DFT results

CsCl-type MnZn; r²SCAN; shear elastic modulus 37.5 GPa; Young's modulus E 99.2 GPa; transverse contraction ratio 0.32; ρ 7.09 g/cm³; bulk modulus under hydrostatic loading 94.0 GPa; A^U 31
LaRuRhH$_2$ in C2/c; r²SCAN; shear elastic modulus 27 GPa; Young's modulus E 75 GPa
SrSbTeO6 in P-31c; r²SCAN; shear elastic modulus 38.7 GPa; Young's modulus E 102 GPa; transverse contraction ratio 0.32; ρ 5.30 g/cm³; bulk modulus under hydrostatic loading 81.2 GPa; A^U 0.97
HfZr$_7$ in P$\bar{6}$m2; r²SCAN; shear elastic modulus 43 GPa; Young's modulus E 113 GPa
Cu$_3$CdTi$_4$O$_{12}$ in Im$\bar{3}$; r²SCAN; shear elastic modulus 112 GPa; Young's modulus E 288 GPa; transverse contraction ratio 0.29; ρ 5.66 g/cm³; bulk modulus under hydrostatic loading 232 GPa; A^U 0.11
Mn$_2$Co$_{21}$B$_6$ in Fm$\bar{3}$m; r²SCAN; shear elastic modulus 89 GPa; Young's modulus E 232 GPa
SrMnAl$_4$ in Pmma; r²SCAN; shear elastic modulus 43.1 GPa; Young's modulus E 102 GPa; transverse contraction ratio 0.19; ρ 3.51 g/cm³; bulk modulus under hydrostatic loading 51.4 GPa; A^U 0.80
Y$_2$MgZrO$_6$ in P2$_1$/c; r²SCAN; shear elastic modulus 79.4 GPa; Young's modulus E 204 GPa; transverse contraction ratio 0.28; ρ 5.30 g/cm³; bulk modulus under hydrostatic loading 151 GPa; A^U 0.48
NbCu in Cmcm; r²SCAN; shear elastic modulus 49.8 GPa; Young's modulus E 136 GPa; transverse contraction ratio 0.37; ρ 8.77 g/cm³; bulk modulus under hydrostatic loading 173 GPa; A^U 2.0
HfZr$_5$N$_4$ in C2/m; r²SCAN; shear elastic modulus 95.5 GPa; Young's modulus E 246 GPa; transverse contraction ratio 0.29; ρ 7.93 g/cm³; bulk modulus under hydrostatic loading 191 GPa; A^U 0.53
Ag$_2$NiGaF$_8$ in P2/m; r2SCAN+U; shear elastic modulus 14.3 GPa; Young's modulus E 38.7 GPa; transverse contraction ratio 0.35; ρ 5.12 g/cm³; bulk modulus under hydrostatic loading 40.9 GPa; A^U 14
CrSnS$_2$ in R$\bar{3}$m; r²SCAN; shear elastic modulus 27.8 GPa; Young's modulus E 73.4 GPa; transverse contraction ratio 0.32; ρ 4.67 g/cm³; bulk modulus under hydrostatic loading 65.6 GPa; A^U 1.9
Sc3TiNi4 in P4/mmm; r²SCAN; shear elastic modulus 51.1 GPa; Young's modulus E 135 GPa; transverse contraction ratio 0.32; ρ 5.76 g/cm³; bulk modulus under hydrostatic loading 127 GPa; A^U 0.03
ZrTa$_2$Ga$_4$ in I4/mmm; r²SCAN; shear elastic modulus 90.0 GPa; Young's modulus E 226 GPa; transverse contraction ratio 0.25; ρ 10.3 g/cm³; bulk modulus under hydrostatic loading 152 GPa; A^U 0.43
Y$_2$Sc$_2$O in P4/mmm; r²SCAN; shear elastic modulus 46.1 GPa; Young's modulus E 113 GPa; transverse contraction ratio 0.23; ρ 4.31 g/cm³; bulk modulus under hydrostatic loading 65.4 GPa; A^U 0.69
W$_{13}$Mo$_3$ in Amm2; r²SCAN; shear elastic modulus 156 GPa; Young's modulus E 400 GPa; transverse contraction ratio 0.29; ρ 17.5 g/cm³; bulk modulus under hydrostatic loading 311 GPa; A^U 0.04
TaPd$_6$Ga in P4/mmm; r²SCAN; shear elastic modulus 85.2 GPa; Young's modulus E 223 GPa; transverse contraction ratio 0.31; ρ 12.4 g/cm³; bulk modulus under hydrostatic loading 196 GPa; A^U 0.29
Mn3YO5 in #156; r²SCAN; shear elastic modulus 45 GPa; Young's modulus E 123 GPa
La$_4$Si$_7$ in C222$_1$; r²SCAN; shear elastic modulus 44.1 GPa; Young's modulus E 111 GPa; transverse contraction ratio 0.26; ρ 4.90 g/cm³; bulk modulus under hydrostatic loading 76.9 GPa; A^U 0.27
ErCo(CN)6·4H2O in Cmcm; r2SCAN+rVV10; shear elastic modulus 16.2 GPa; Young's modulus E 43.4 GPa; transverse contraction ratio 0.34; ρ 2.53 g/cm³; bulk modulus under hydrostatic loading 44.3 GPa; A^U 0.51
Ca$_3$HgTe$_3$Se in Pm$\bar{3}$m; r2SCAN+rVV10; shear elastic modulus 24 GPa; Young's modulus E 61 GPa
SrMn(BO$_3$)$_2$ in R$\bar{3}$; r2SCAN+U; shear elastic modulus 58.3 GPa; Young's modulus E 151 GPa; transverse contraction ratio 0.30; ρ 3.97 g/cm³; bulk modulus under hydrostatic loading 116 GPa; A^U 2.5
K2NiWO2(PO4)2 in P41212; r2SCAN+U; shear elastic modulus 47.6 GPa; Young's modulus E 119 GPa; transverse contraction ratio 0.25; ρ 4.00 g/cm³; bulk modulus under hydrostatic loading 80.9 GPa; A^U 0.10
MgZnGa$_2$Al$_2$Te$_2$Se$_6$ in Cmm2; r2SCAN+rVV10; shear elastic modulus 23 GPa; Young's modulus E 59 GPa
Sc8CAs3S3 in R-3m; r²SCAN; shear elastic modulus 61.4 GPa; Young's modulus E 149 GPa; transverse contraction ratio 0.22; ρ 3.93 g/cm³; bulk modulus under hydrostatic loading 87.8 GPa; A^U 0.32
Hf$_3$Ni$_3$Sb$_4$ in I$\bar{4}$3d; r²SCAN; shear elastic modulus 71 GPa; Young's modulus E 181 GPa
rock-salt EuO; r2SCAN+rVV10; shear elastic modulus 68 GPa; Young's modulus E 168 GPa
BaSbO2Cl in Cmcm; r2SCAN+rVV10; shear elastic modulus 25 GPa; Young's modulus E 65 GPa
Ti$_2$TaCN$_2$ in Immm; r²SCAN; shear elastic modulus 199 GPa; Young's modulus E 490 GPa
Mn$_3$Sn$_3$Te$_2$O$_{16}$ in Cm; r2SCAN+U; shear elastic modulus 51.6 GPa; Young's modulus E 134 GPa; transverse contraction ratio 0.30; ρ 5.57 g/cm³; bulk modulus under hydrostatic loading 111 GPa; A^U 0.27
Mg3ZrAu4 in P4/mmm; r²SCAN; shear elastic modulus 36.6 GPa; Young's modulus E 98.0 GPa; transverse contraction ratio 0.34; ρ 10.9 g/cm³; bulk modulus under hydrostatic loading 101 GPa; A^U 1.9
Fe$_3$Rh$_2$Pd in P4/mmm; r²SCAN; shear elastic modulus 65.1 GPa; Young's modulus E 176 GPa; transverse contraction ratio 0.35; ρ 9.75 g/cm³; bulk modulus under hydrostatic loading 195 GPa; A^U 1.5